Computed values

PBEsol predicts that Hf2VCN2 [Cm] has a conventional cell volume of 132.1 Å³ and a number of formula units Z of 2.
r2SCAN+rVV10 gives PtI$_{3}$Cl [P$\bar{1}$] a conventional cell volume (Z = 2) of 325.4 Å³ and a volume per atom of 32.54 Å³.
WC predicts that ZnCd$_{3}$Te$_{4}$ [P$\bar{4}$3m] has a conventional cell volume of 263.3 Å³ and a number of formula units Z of 1.
r2SCAN+D4 gives MgAgZn$_{2}$ [Cmmm] a conventional cell volume of 129.2 Å³ and a number of atoms in the cell of 8.
PET-OMat-S (machine-learned potential) predicts that NiGa2Te4 [P-42m] has a conventional cell volume of 207.6 Å³ and a number of atoms in the cell of 7.
PET-MAD-S 1.6 (machine-learned potential) gives PtCuAl4 [P4/mmm] a conventional cell volume of 99.97 Å³ and a number of atoms in the cell of 6.
r2SCAN predicts that AgV4Se8 [C2/m] has a conventional cell volume of 559.5 Å³, a number of formula units Z of 2 and a volume per atom of 21.52 Å³.
LDA gives CeNiGa [P$\bar{6}$2m] a conventional cell volume (9 atoms) of 152.4 Å³.
PBE predicts that NaGaSe$_{2}$ [I4/mcm] has a conventional cell volume of 381.8 Å³ and a number of atoms in the cell of 16.
PET-MAD-S 1.6 (machine-learned potential) gives CsTlCl$_{2}$ [P$\bar{3}$m1] a conventional cell volume of 150.4 Å³, a number of formula units Z of 1 and a volume per atom of 37.60 Å³.
r2SCAN gives TiNi$_{3}$ [P6$_{3}$/mmc] a conventional cell volume (Z = 2) of 91.12 Å³.
GFN1-xTB (tight binding) predicts that ordered Sn$_{0.25}$Si$_{0.75}$ [P3m1] has a conventional cell volume (8 atoms) of 192.9 Å³.
r2SCAN+D4 predicts that SbGaSeTe$_{2}$ [R3m] has a conventional cell volume (hexagonal axes) of 425.2 Å³, a number of atoms in the cell of 15 and a volume per atom of 28.35 Å³.
r2SCAN+rVV10 gives ZnSO4 [Cmcm] a conventional cell volume of 261.1 Å³ and a number of atoms in the cell of 24.
SCAN gives MgPdAgIn [F$\bar{4}$3m] a conventional cell volume of 276.7 Å³, a number of atoms in the cell of 16 and a volume per atom of 17.30 Å³.
PBEsol predicts that Li2BaGeS3Se [Cm] has a conventional cell volume of 365.1 Å³ and a number of atoms in the cell of 16.